DFT results

According to AMSET without the carriers' screening of phonons (r2SCAN's bands fitted to HSE06's, with spin-orbit coupling), greenockite (CdS) has a mobility of holes at 600 K by AMSET of 6 cm²/(V s), a peak power factor with holes at 600 K by AMSET of 11.6 μW/(cm K²), a Seebeck coefficient with 10¹⁹ holes per cm³ at 600 K by AMSET of 479 μV/K, a peak figure of merit with holes at 600 K for an assumed lattice of 0.45, a mobility of holes at 600 K by AMSET along the second-best axis of 6 cm²/(V s) and a rate at which polar phonons scatter holes in the pure crystal at 600 K of 241.3 per ps.

According to AMSET without the carriers' screening of phonons (r2SCAN's bands fitted to HSE06's, with spin-orbit coupling), thorium selenide (ThSe2) (No. 62) has a mobility of holes at 600 K by AMSET of 12 cm²/(V s), a peak power factor with holes at 600 K by AMSET of 10.4 μW/(cm K²), a Seebeck coefficient with 10¹⁹ holes per cm³ at 600 K by AMSET of 363 μV/K, a peak figure of merit with holes at 600 K for an assumed lattice of 0.36, a mobility of holes at 600 K by AMSET along the second-best axis of 12 cm²/(V s) and a rate at which polar phonons scatter holes in the pure crystal at 600 K of 231.6 per ps.

According to AMSET without the carriers' screening of phonons (r2SCAN's bands fitted to HSE06's, with spin-orbit coupling), sodium zinc indium telluride (NaZn2InTe4) (No. 121) has a mobility of holes at 600 K by AMSET of 18 cm²/(V s), a peak power factor with holes at 600 K by AMSET of 10.3 μW/(cm K²), a Seebeck coefficient with 10¹⁹ holes per cm³ at 600 K by AMSET of 393 μV/K, a peak figure of merit with holes at 600 K for an assumed lattice of 0.46, a mobility of holes at 600 K by AMSET along the second-best axis of 17 cm²/(V s) and a rate at which polar phonons scatter holes in the pure crystal at 600 K of 126.8 per ps.

According to AMSET without the carriers' screening of phonons (r2SCAN's bands fitted to HSE06's, with spin-orbit coupling), ordered Hg0.2Cd0.8Se (No. 160) has a mobility of holes at 600 K by AMSET of 10 cm²/(V s), a peak power factor with holes at 600 K by AMSET of 4.5 μW/(cm K²), a Seebeck coefficient with 10¹⁹ holes per cm³ at 600 K by AMSET of 357 μV/K, a peak figure of merit with holes at 600 K for an assumed lattice of 0.19, a mobility of holes at 600 K by AMSET along the second-best axis of 14 cm²/(V s) and a rate at which polar phonons scatter holes in the pure crystal at 600 K of 187.6 per ps.

According to AMSET without the carriers' screening of phonons (r2SCAN's bands fitted to HSE06's, with spin-orbit coupling), potassium palladium selenide (K2Pd3Se4) (No. 70) has a mobility of holes at 600 K by AMSET of 4 cm²/(V s), a peak power factor with holes at 600 K by AMSET of 6.6 μW/(cm K²), a Seebeck coefficient with 10¹⁹ holes per cm³ at 600 K by AMSET of 482 μV/K, a peak figure of merit with holes at 600 K for an assumed lattice of 0.34, a mobility of holes at 600 K by AMSET along the second-best axis of 6 cm²/(V s) and a rate at which polar phonons scatter holes in the pure crystal at 600 K of 260.6 per ps.